Calculated properties

With r²SCAN+U and HSE06, we obtain for CuInCr4Se8 [F-43m] (remark: signs depend on the cell's orientation) a piezoelectric strain coefficient (d14) of 2.1 pC/N. With DFT (r2SCAN), we obtain for Mg2InTaO6 [R3] (remark: signs depend on the cell's orientation) a piezoelectric strain coefficient (d11) of -1.7 pC/N, a piezoelectric strain coefficient (d14) of 2.8 pC/N, a piezoelectric strain coefficient (d15) of 7.8 pC/N, a piezoelectric strain coefficient (d22) of 2.4 pC/N, a piezoelectric strain coefficient (d31) of -0.5 pC/N and a piezoelectric strain coefficient (d33) of -0.5 pC/N. With r²SCAN+rVV10 and r²SCAN, we obtain for selenium monosulfide [P1] (remark: signs depend on the cell's orientation) a piezoelectric strain coefficient (d11) of -76.1 pC/N, a piezoelectric strain coefficient (d12) of 61.3 pC/N, a piezoelectric strain coefficient (d13) of 3.6 pC/N, a piezoelectric strain coefficient (d14) of 51.2 pC/N, a piezoelectric strain coefficient (d15) of 3.0 pC/N and a piezoelectric strain coefficient (d16) of -10.8 pC/N. Calculations on YBiNi2O6 [R3] with r²SCAN+U and HSE06 (remark: signs depend on the cell's orientation) yield a piezoelectric strain coefficient (d11) of -2.7 pC/N, a piezoelectric strain coefficient (d14) of -0.6 pC/N, a piezoelectric strain coefficient (d15) of 1.1 pC/N, a piezoelectric strain coefficient (d22) of 1.7 pC/N, a piezoelectric strain coefficient (d31) of 1.2 pC/N and a piezoelectric strain coefficient (d33) of -8.9 pC/N. With DFT (r2SCAN), we obtain for YScSi2O7 [C2] (remark: signs depend on the cell's orientation) a piezoelectric strain coefficient (d34) of 11.1 pC/N and a piezoelectric strain coefficient (d36) of -8.5 pC/N. With r²SCAN+rVV10 and r²SCAN, we obtain for CdIn4P4Se [R3m] (remark: signs depend on the cell's orientation) a piezoelectric strain coefficient (d15) of -1.6 pC/N, a piezoelectric strain coefficient (d22) of -0.8 pC/N, a piezoelectric strain coefficient (d31) of -0.7 pC/N and a piezoelectric strain coefficient (d33) of 1.3 pC/N. Calculations on Mn3TeO8 [P1] with r²SCAN+U and HSE06 (remark: signs depend on the cell's orientation) yield a piezoelectric strain coefficient (d31) of 2.8 pC/N, a piezoelectric strain coefficient (d32) of 0.9 pC/N, a piezoelectric strain coefficient (d33) of -1.9 pC/N, a piezoelectric strain coefficient (d34) of 3.5 pC/N, a piezoelectric strain coefficient (d35) of 4.6 pC/N and a piezoelectric strain coefficient (d36) of -1.5 pC/N. Calculations on CaCrTi(PO4)3 [R3c] with r²SCAN+U and HSE06 (remark: signs depend on the cell's orientation) yield a piezoelectric strain coefficient (d15) of -1.4 pC/N, a piezoelectric strain coefficient (d22) of 0.2 pC/N, a piezoelectric strain coefficient (d31) of -0.6 pC/N and a piezoelectric strain coefficient (d33) of 0.2 pC/N. Calculations on LaY3Sc4O12 [Pm] with DFT (r2SCAN) (remark: signs depend on the cell's orientation) yield a piezoelectric strain coefficient (d31) of -0.3 pC/N, a piezoelectric strain coefficient (d32) of 0.4 pC/N, a piezoelectric strain coefficient (d33) of 1.0 pC/N and a piezoelectric strain coefficient (d35) of -0.8 pC/N. Calculations on Sn(PF6)F [P1] with r²SCAN+rVV10 and r²SCAN (remark: signs depend on the cell's orientation) yield a piezoelectric strain coefficient (d21) of -1.9 pC/N, a piezoelectric strain coefficient (d22) of 0.7 pC/N, a piezoelectric strain coefficient (d23) of -0.3 pC/N, a piezoelectric strain coefficient (d24) of 3.2 pC/N, a piezoelectric strain coefficient (d25) of -8.4 pC/N and a piezoelectric strain coefficient (d26) of 7.1 pC/N. With r²SCAN+U and HSE06, we obtain for indium manganite [P6_3cm] (remark: signs depend on the cell's orientation) a piezoelectric strain coefficient (d15) of 1.4 pC/N, a piezoelectric strain coefficient (d31) of 1.3 pC/N and a piezoelectric strain coefficient (d33) of -2.8 pC/N. With DFT (r2SCAN), we obtain for BiWSbO6 [C2] (remark: signs depend on the cell's orientation) a piezoelectric strain coefficient (d34) of -126 pC/N and a piezoelectric strain coefficient (d36) of -10.9 pC/N. Calculations on ZnBeSe2 [Cm] with DFT (r2SCAN) (remark: signs depend on the cell's orientation) yield a piezoelectric strain coefficient (d11) of 0.7 pC/N, a piezoelectric strain coefficient (d12) of -0.3 pC/N, a piezoelectric strain coefficient (d13) of 0.2 pC/N, a piezoelectric strain coefficient (d15) of 1.5 pC/N, a piezoelectric strain coefficient (d24) of 0.3 pC/N and a piezoelectric strain coefficient (d26) of -1.5 pC/N.